Computed values

Formula & Space group & System & Functional & Remark & Result \\
\hline
Zn5Al & Amm2 & - & DFT-r2SCAN & - & ρλ along the worst axis 12.7 ×10⁻¹⁶ Ω m² \\
Ti4Ir2O & Fd-3m & - & DFT-r2SCAN & - & minimum Ti–O interatomic distance 2.16 angstrom; minimum Ti–Ir interatomic distance 2.57 angstrom \\
Zn7S2Te5 & R3m & - & DFT (LDA) & - & cell volume per atom 24.8 A^3/atom \\
Sr4Sb6O19 & I23 & - & DFT-r2SCAN & without LO-TO splitting & highest optical phonon frequency at Γ 782 cm⁻¹ \\
Cs2RbNpCl6 & P21/c & - & r²SCAN+rVV10 & - & heat of formation -2.42 eV atom⁻¹ \\
CaLa5In6 & Cmmm & - & DFT-r2SCAN & - & R at λ = 450 nm 59 %; R at λ = 550 nm 64 %; R at λ = 633 nm 61 %; R at λ = 650 nm 60 % \\
Sc4Pd7Ge6 & Im-3m & - & DFT-r2SCAN & - & partial DOS of Sc 3d states at EF per eV and Sc atom 0.86; partial DOS of Pd 4d states at EF per eV and Pd atom 0.37; partial DOS of Ge 4s states at EF per eV and Ge atom 0.056; partial DOS of Ge 4p states at EF per eV and Ge atom 0.42 \\
PtV2S6 & C2/m & - & r²SCAN+D3(BJ) & - & lattice parameter a 11.69 angstrom; lattice constant b 3.068 angstrom; cell parameter along the c axis 9.625 angstrom; crystal density 5.199 g/cm^3; mean nearest-neighbour (NN) spacing 2.342 angstrom; angle β between the conventional lattice vectors a and c 115.1 ° \\
Nb6AuIn & Pm-3 & - & DFT-r2SCAN & - & surface energy for the energetically favored orientation and termination 1.33 J/m2; Φ (lowest-energy face, lowest-energy termination) 4.42 eV \\
Ba2Ca2BiSbO & I4mm & - & r²SCAN+rVV10 and r²SCAN & - & averaged LO-phonon energy ELO 23 meV \\
Ta5Pt & Cmmm & - & HSE12s & - & min. optical phonon freq. at Γ (imag. as negative) 81.98 cm⁻¹ \\
ordered Cs0.5K0.5NiCl4 & R-3 & - & r²SCAN+U+rVV10 shifted to the HSE06 gap & - & long-wavelength index of refraction 1.83; electronic part of the relative permittivity (εel) 3.33; refractive index n (λ = 589 nm) 1.98; long-wavelength birefringence 0.010; birefringence at 589 nm 0.014; energy at which direct absorption first reaches 1 per micrometre 2.75 eV \\
LaPdTe & P-6m2 & - & r²SCAN+rVV10 & - & heat of formation -1.29 eV atom⁻¹ \\
Y2Sc4Si3O2 & I4/mmm & - & DFT-r2SCAN & - & incompressibility K 103 GPa \\
CsK2Mn3(P2O7)2Cl & P2/c & - & r²SCAN+U & - & minimum P–O interatomic distance 1.50 angstrom; minimum Mn–O interatomic distance 2.06 angstrom; minimum Mn–Cl interatomic distance 2.68 angstrom; minimum K–O interatomic distance 2.70 angstrom; minimum Cs–O interatomic distance 3.20 angstrom \\
YCuSnS3 & P21/m & - & SG4 & - & calculated min. direct gap 1.489 eV \\
tetragonal CuGaS2(110)/tetragonal CuAlS2(110) interface & - & - & r²SCAN+rVV10 with HSE06 band edges & - & VBO (CuGaS2 relative to CuAlS2) 0.31 eV \\
Sr2CuAgF8 & Fmmm & - & DFT-r2SCAN & - & crystal density 4.660 g/cm^3; mean nearest-neighbour (NN) spacing 2.066 angstrom; lattice parameter a 7.998 angstrom; lattice constant b 8.184 angstrom; cell parameter along the c axis 10.86 angstrom; mean interatomic distance between silver and its 4 nearest neighbouring atoms 2.071 angstrom \\
TaHfSi & Fmmm & - & DFT-PBEsol & - & min. optical phonon freq. at Γ (imag. as negative) 110.4 cm⁻¹; total EPC strength λ 0.383; electron mean free path λ (300 K) 5.372 nm \\
MgZn2N2 & P-3m1 & Mg monovacancy (V_Mg) & r²SCAN with HSE06 band edges & further charges may be stable & acceptor ionization energy (0/−) 0.01 eV; Ec − ε(0/−) 1.44 eV; ε(−/2−) − Ev 0.06 eV; Ec − ε(−/2−) 1.39 eV \\
AmZrF6 & Cmme & - & r²SCAN shifted to the HSE06 gap & - & calculated absorption edge offset above Eg 0.03 eV; energy at which direct absorption first reaches 10 per micrometre 2.28 eV; α_dir(589 nm) 0.00 per μm; ideal solar cell efficiency for a 0.5 μm thick absorber with direct absorption only 18.8 % \\
ScWMo2 & Imm2 & - & DFT-r2SCAN & - & Im ε_inter at ħω = 3 eV 20; Im ε_inter at ħω = 5 eV 14 \\
Zn2SiSe4 & I-42m & 300 K & DFT-r2SCAN & - & lattice thermal conductivity (kL) 7.5 W/m·K; lattice thermal conductivity without isotope scattering 7.7 W/m·K; lattice contribution to the thermal conductivity with 100 nm grains 3.7 W/m·K; phonon thermal diffusivity 4.7 mm²/s; ρc_v 1.59 MJ/(m³ K); mode-heat-capacity-weighted average anharmonic linewidth as a percentage of frequency 1.0 \\
K2Au2Se3 & C2/c & - & r²SCAN+rVV10 & - & heat of formation -0.68 eV atom⁻¹ \\